{"formula": "LuHBr", "sg": "R-3m, rhombohedral", "xc": "DFT (PBE)", "depth of a free layer's highest filled level below the vacuum's [eV]": 3.00, "step in the vacuum level across a free layer [eV]": 0.00, "theoretical excess of a free layer's band gap over the crystal's [eV]": 0.00, "net moment of a free layer [μB per nm²]": 0, "exfoliation energy [meV/Å²]": 0.50}